| Compound | Symmetry | Theory | Remark | Net magnetic moment [μB/formula unit] |
|---|---|---|---|---|
| NpSe2 | P4/nmm, No. 129 | r2SCAN+SOC | another spin order may be lower | 3.72 |
| Na3MnIn3Br8 | R-3m | r2SCAN+U+rVV10 | - | 0.00 |
| CuScRbN2 | P-4m2, No. 115 | PBE | another spin order may be lower | 0.63 |
| Hf2O9P2 | Cmce, No. 64 | r2SCAN | - | 0.00 |
| SnInBSe5 | R3m, No. 160 | r2SCAN+rVV10 | - | 0.00 |
| Fe6O | P-31m, No. 162 | LDA | another spin order may be lower | 16.17 |
| Cu4Ga3 | R3m | r2SCAN | - | 0.00 |
| SmSI-type HfNCl | - | r2SCAN+D4 | - | 0.00 |
| Zr3Y2N4 | R-3m, No. 166 | r2SCAN | - | 0.00 |
| AlLiP2S6 | R3, No. 146 | HSE06+D3 | - | 0.00 |
| Co2CuS3 | Cc, No. 9 | r2SCAN | - | 0.1 |
| tolbachite (CuCl2) | C2/m, No. 12 | MS2 | in its own antiferromagnetic order | 0.00 |